DFT results

Calculations on Si₀.₅₁B₀.₂₇Ca₀.₂₂O₁.₆₄₅ glass with r²SCAN+rVV10 (remark: a learned potential made the glass) yield a harmonic heat capacity (500 K) of 0.988 J/(g K) and a harmonic heat capacity (600 K) of 1.05 J/(g K).
Calculations on Si–N glass (65 at.% Si and 35 at.% N, 2.564 g/cc) with r²SCAN+rVV10 (remark: a learned potential made the glass) yield a harmonic heat capacity (100 K) of 0.224 J/(g K), a harmonic heat capacity (150 K) of 0.387 J/(g K), a harmonic heat capacity (200 K) of 0.523 J/(g K), a harmonic heat capacity (250 K) of 0.631 J/(g K), a harmonic heat capacity (300 K) of 0.715 J/(g K) and a harmonic heat capacity (400 K) of 0.832 J/(g K).
Calculations on amorphous As30Te56Se14 with r²SCAN+rVV10 (remark: a learned potential made the glass) yield a harmonic heat capacity (100 K) of 0.187 J/(g K), a harmonic heat capacity (150 K) of 0.211 J/(g K), a harmonic heat capacity (200 K) of 0.222 J/(g K), a harmonic heat capacity (250 K) of 0.227 J/(g K), a harmonic heat capacity (300 K) of 0.230 J/(g K) and a harmonic heat capacity (400 K) of 0.233 J/(g K).
Calculations on Si₀.₇₄Mg₀.₂P₀.₀₆O₁.₈₃ glass with r²SCAN+rVV10 (remark: a learned potential made the glass; the cells have voids) yield a harmonic heat capacity (500 K) of 0.986 J/(g K) and a harmonic heat capacity (600 K) of 1.05 J/(g K).
With r²SCAN+rVV10, we obtain for Zn₀.₆₅Ge₀.₂₅Ga₀.₁O₁.₃ glass (remark: a learned potential made the glass) a harmonic heat capacity (500 K) of 0.580 J/(g K) and a harmonic heat capacity (600 K) of 0.599 J/(g K).
Calculations on non-crystalline W₀.₆₄Ni₀.₃₆ with r2SCAN meta-GGA (remark: a learned potential made the glass; some cells are partly ordered) yield a harmonic heat capacity (500 K) of 0.176 J/(g K) and a harmonic heat capacity (600 K) of 0.177 J/(g K).
Calculations on silicon-hydrogen glass (50 at.% Si and 50 at.% H, 2.073 g/cc) with r²SCAN+rVV10 (remark: a learned potential made the glass) yield a harmonic heat capacity (500 K) of 1.23 J/(g K) and a harmonic heat capacity (600 K) of 1.31 J/(g K).
With r²SCAN+rVV10, we obtain for In₀.₉₅Si₀.₀₅O₁.₅₂₅ glass (remark: a learned potential made the glass) a harmonic heat capacity (100 K) of 0.167 J/(g K), a harmonic heat capacity (150 K) of 0.241 J/(g K), a harmonic heat capacity (200 K) of 0.297 J/(g K), a harmonic heat capacity (250 K) of 0.338 J/(g K), a harmonic heat capacity (300 K) of 0.367 J/(g K) and a harmonic heat capacity (400 K) of 0.403 J/(g K).
Calculations on non-crystalline Ni₀.₆Nb₀.₃₁Mo₀.₀₉ with r2SCAN meta-GGA (remark: a learned potential made the glass) yield a harmonic heat capacity (500 K) of 0.335 J/(g K) and a harmonic heat capacity (600 K) of 0.337 J/(g K).
Calculations on non-crystalline Ni₀.₅₃Fe₀.₁₇Co₀.₁₆B₀.₁₄ with r2SCAN meta-GGA (remark: a learned potential made the glass; some cells are partly ordered) yield a harmonic heat capacity (500 K) of 0.461 J/(g K) and a harmonic heat capacity (600 K) of 0.468 J/(g K).
With r2SCAN meta-GGA, we obtain for Ti₀.₅₅Zr₀.₁₄Y₀.₁₂N₀.₁₉ glass (remark: a learned potential made the glass; some cells are partly ordered) a harmonic heat capacity (100 K) of 0.233 J/(g K), a harmonic heat capacity (150 K) of 0.315 J/(g K), a harmonic heat capacity (200 K) of 0.364 J/(g K), a harmonic heat capacity (250 K) of 0.395 J/(g K), a harmonic heat capacity (300 K) of 0.415 J/(g K) and a harmonic heat capacity (400 K) of 0.439 J/(g K).
With r²SCAN+rVV10, we obtain for amorphous Sb46S54 (remark: a learned potential made the glass) a harmonic heat capacity (500 K) of 0.332 J/(g K) and a harmonic heat capacity (600 K) of 0.334 J/(g K).